MgTiO₂ in P-1 was studied in hybrid DFT (HSE06), where its volume of the conventional unit cell equals 231.6 Å³, its number of formula units Z equals 6 and its volume per atom equals 9.650 Å³.
Within DFT (PBEsol), VTiTaO₆ in P4₂nm is found to have a cell volume of 192.4 Å³ and a number of atoms in the cell of 18.
Within PBE+U, RbSrVO3 in Cmce is found to have a conventional cell volume (48 atoms) of 858.7 Å³.
Within r2SCAN+rVV10, FeCo2Pt in P4/mmm is found to have a volume of the conventional unit cell of 49.31 Å³ and a number of formula units Z of 1.
Within r2SCAN+U, AgWF₈ in P6₃mc is found to have a cell volume (20 atoms) of 282.0 Å³.
Within HISS, MgMnNi₄Au₂N₂ in I4/mmm (remark: not the ground state; doubtful) is found to have a unit cell volume of 242.8 Å³ and a number of formula units Z of 2.
Within SevenNet-0 (machine-learned potential), GaAl₃N₄ in P3m1 is found to have a unit cell volume of 174.3 Å³, a number of formula units Z of 2 and a volume per atom of 10.89 Å³.
Within r2SCAN+rVV10, Cu₂SnPS₄F in P2₁/c is found to have a volume of the unit cell of 668.5 Å³, a number of atoms in the cell of 36 and a volume per atom of 18.57 Å³.
Mg₇PtMo₁₆O₃₂ in P1 was studied in r2SCAN+U, where its cell volume (Z = 1) equals 683.2 Å³.
Within PBE+D3(BJ), Al₄Te₂SeS in P31m is found to have a unit cell volume (24 atoms) of 635.6 Å³ and a volume per atom of 26.49 Å³.
Within r2SCAN+rVV10, TlCN in R3m is found to have a volume of the unit cell (hexagonal axes, 9 atoms) of 174.7 Å³.
Within DFT (PBE), Sb₂BiBrI₂ in P2₁ is found to have a cell volume V of 459.3 Å³ and a number of formula units Z of 2.
Eu₂AuAs in R-3m was studied in DFT (PBE), where its unit-cell volume (hexagonal axes, Z = 3) equals 356.5 Å³.
Pd₄SeS₃ in P-1 was studied in DFT (r2SCAN), where its volume of the unit cell equals 288.1 Å³, its number of atoms in the cell equals 16 and its volume per atom equals 18.01 Å³.
Mg₂AuAg in Fm-3m was studied in MACE-MPA-0 (machine-learned potential), where its volume of the conventional unit cell equals 289.7 Å³ and its number of atoms in the cell equals 16.
Within r2SCAN+rVV10, TaCoTe5 in Cmcm is found to have a conventional cell volume of 729.2 Å³ and a number of formula units Z of 4.